wolframite-type GaTaO₄ (P2/c, monoclinic), temperature: 300, grain: 20; r2SCAN meta-GGA; κL along the highest-κ direction at room temperature (r2SCAN, BTE): 11.78 W/(m·K); lowest principal lattice thermal conductivity at room temperature from the phonon Boltzmann equation with r2SCAN force constants: 7.00 W/(m·K); anisotropy factor κ_lat(max)/κ_lat(min) at room temperature from the BTE with the r2SCAN meta-GGA: 1.68; direction-averaged phonon thermal conductivity of the isotopically pure crystal at room temperature from the Boltzmann transport equation with r2SCAN: 9.64 W/(m·K); average relative linewidth ⟨Γ/ω⟩ at room temperature from the r2SCAN phonon Boltzmann equation: 1.8 %; fractional contribution of intermode tunnelling to κph at room temperature from the phonon Boltzmann equation in r2SCAN: 5 %
Sr₂PdWO₆ (P2₁/c, monoclinic); r2SCAN meta-GGA; maximum local moment m_max: 1.24 μ_B; volume magnetization μ0M: 0.00 T; energetic preference for ferromagnetism over the lowest-lying alternative ordering: -77 meV per magnetic atom
TaMo₃N₄ (P6̄m2, hexagonal); r2SCAN meta-GGA; lowest Γ-point phonon frequency excluding acoustic modes (imaginary reported as negative): 124.2 cm⁻¹
Ge(111) covered with ⅓ ML each of As, CN and P; HSE06 hybrid DFT; ionisation energy: 7.04 eV; surface electron affinity: 6.29 eV
NbSiAs (P4/nmm, tetragonal); r²SCAN with the coupling to phonons; γ (r2SCAN): 1.23 mJ/(mol K²)
ScAlN₂ (P4/nmm, tetragonal), (001) in-plane biaxial strain of +1.6%; HSE03; theoretical VBM–CBM gap: 1.1 eV
bulk Janus 2H-MoSeS, temperature: 300, bands: hse06, carriers: holes, doping: 19; strained cells' levels (r²SCAN, without spin-orbit coupling); hole deformation potential Ξh: 3.8 eV
LiZnGa (P3m1, trigonal), wavelength: 300, thickness: 10; DFT (PBEsol); smallest principal value of ħω_p: 5.80 eV; intermediate-to-maximum principal plasma frequency ratio: 1; power reflection coefficient at 300 nm: 80 %; −Re(ε)/Im(ε) at a wavelength of 300 nm: 2.24; CIE 1976 lightness (L*): 91; a*: 0.00